Simulation summary

| Compound | Symmetry | Functional | B/G ratio | P-wave velocity VP [km s⁻¹] | Transverse sound velocity [km s⁻¹] | Average sound speed v_avg [km s⁻¹] | Debye temp. [K] | Glass limit of κ_lat [W m-1 K-1] |
|---|---|---|---|---|---|---|---|---|
| LiNO3 | R-3c | r2SCAN | 1.49 | 6.02 | 3.58 | 3.97 | 559 | 1.6 |